r2SCAN+U predicts that HfTiF6 (hafnium titanium fluoride) (R-3m) has a volume of the unit cell (hexagonal axes) of 421.2 Å³ and a number of formula units Z of 3.